First-principles data

crystal  space group  case  theory  surface ionization energy (IE) calculated with a semilocal XC functional [eV]  surface electron affinity χ from a semilocal functional [eV]  measured
β-BeO(100)  -  atoms: as cut  r²SCAN+rVV10  6.31  -1.69  BeO (P63mc): surface electron affinity 1.5 eV
orthorhombic Mg<sub>5</sub>Cs<sub>6</sub>As<sub>4</sub>S<sub>2</sub>(100)  Ibam  -  r²SCAN+rVV10  1.83  -0.21  -